First-principles data

Crystal, Symmetry, Theory, Number of electrons in occupied 3p states per K atom, Occupied K 3p band center relative to the valence band maximum [eV], Number of electrons in occupied 5d states per Hf atom, Number of electrons in occupied 3p states per Cl atom, Occupied Cl 3p band center relative to the valence band maximum [eV]
KLiHfCl6, P-31c, r²SCAN+rVV10, 6.0, -10.84, 2.4, 5.5, -1.16